Within r2SCAN+rVV10, CoRuSe₂ (space group P4̄m2, #115) is found to have a hull distance of 218 meV atom⁻¹, a cohesion energy of 4.47 eV/atom, a DOS at EF of 0.36 per eV per atom, a γ_bare of 3.40 mJ/(mol K²) and a density of 6.94 g cm⁻³.
Within r2SCAN, Ba₄Zn₆F₁₉ (space group I23, #197) is found to have a hull distance of 72 meV atom⁻¹, a cohesion energy of 4.32 eV/atom, a DOS at EF of 0.07 per eV per atom, a γ_bare of 4.9 mJ/(mol K²) and a density of 5.09 g cm⁻³.
CaLaCuAl₇ (space group P4mm, #99) was studied in r2SCAN, where its hull distance equals 3 meV atom⁻¹, its cohesion energy equals 3.88 eV/atom, its DOS at EF equals 0.25 per eV per atom, its γ_bare equals 5.9 mJ/(mol K²) and its density equals 3.57 g cm⁻³.
PdCu4Al2 (space group I4/mmm) was studied in r2SCAN, where its hull distance equals 48 meV atom⁻¹, its cohesion energy equals 4.17 eV/atom, its DOS at EF equals 0.29 per eV per atom, its γ_bare equals 4.83 mJ/(mol K²) and its density equals 7.78 g cm⁻³.